Computed values

Formula & Space group & System & Theory & Remark & Result \\
\hline
A15 W$_{3}$Si & Pm$\bar{3}$n, No. 223 & - & vdW-DF3-opt1 & - & average DOS within approximately ±0.4 eV of the Fermi level 0.441 states/eV per atom \\
In$_{3}$Ir$_{2}$Ti$_{3}$ & P$\bar{6}$2m, No. 189 & - & r²SCAN & - & average DOS within approximately ±0.4 eV of the Fermi level 0.440 states/eV per atom \\
In$_{4}$Pd$_{4}$Mg$_{5}$ & I4/m, No. 87 & - & HISS & - & average DOS within approximately ±0.4 eV of the Fermi level 0.225 states/eV per atom \\
Co$_{3}$Cr$_{2}$VTa$_{6}$ & Immm, No. 71 & - & r2SCAN+rVV10 & doubtful & average DOS within approximately ±0.4 eV of the Fermi level 0.647 states/eV per atom; spin polarization near the Fermi level 45.39 %; largest local spin magnetic moment μ$_{spin}$ 1.345 Bohr magnetons \\
PtTe$_{2}$ & P$\bar{3}$m1, No. 164 & Nb substitutional on Pt, 16.7% Nb doping & HSE06 & - & average DOS within approximately ±0.4 eV of the Fermi level 0.249 states/eV per atom \\
PdSrP & P2$_{1}$3, No. 198 & - & r²SCAN & - & average DOS within approximately ±0.4 eV of the Fermi level 0.371 states/eV per atom \\
Ni7Zn3 & C2/m & Al substituting for Ni (site 2 of 4), 14.3% Al & PBEsol & - & average DOS within approximately ±0.4 eV of the Fermi level 0.878 states/eV per atom; net magnetic moment of the simulation cell (spin only) 0.000 Bohr magnetons; largest local spin magnetic moment μ$_{spin}$ 0.000 Bohr magnetons \\
CdCu$_{2}$Ca$_{5}$ & Fmmm, No. 69 & Al substitutional on Cd, sublattice concentration 1/4 & r²SCAN & - & average DOS within approximately ±0.4 eV of the Fermi level 0.651 states/eV per atom \\
Ga2RuIr & Fm-3m & - & HSE06 & - & average DOS within approximately ±0.4 eV of the Fermi level 0.201 states/eV per atom \\
BaPdSiGe₂ & I4mm, #107 & Sn_Ge center, 1 in 10 & PBEsol & - & average DOS within approximately ±0.4 eV of the Fermi level 0.343 states/eV per atom \\
InZn$_{2}$HfLi$_{2}$ & I4/mmm, No. 139 & - & HISS & - & average DOS within approximately ±0.4 eV of the Fermi level 0.330 states/eV per atom \\
SrLaRh5As2 & P4/mmm & Zr substituting for La, 1 in 4 & r²SCAN & - & average DOS within approximately ±0.4 eV of the Fermi level 0.470 states/eV per atom \\
fluorite-type Sn$_{2}$Pt & - & - & PBEsol & - & average DOS within approximately ±0.4 eV of the Fermi level 0.373 states/eV per atom \\
Al$_{4}$Pt$_{3}$Rh & R3, No. 146 & neutral vacancy on the Rh sublattice, supercell size: 32 atoms & MS-B86bl & - & average DOS within approximately ±0.4 eV of the Fermi level 0.373 states/eV per atom \\
Ga$_{4}$Ni$_{3}$IrY$_{2}$ & P$\bar{4}$m2, No. 115 & neutral vacancy on the Ga sublattice (site 1 of 3), supercell size: 30 atoms & r²SCAN & - & average DOS within approximately ±0.4 eV of the Fermi level 0.538 states/eV per atom \\
ScMgSe$_{2}$ & R3m, No. 160 & S substitutional on Se (site 1 of 2), sublattice concentration 1/14 & PBEsol & - & average DOS within approximately ±0.4 eV of the Fermi level 0.503 states/eV per atom \\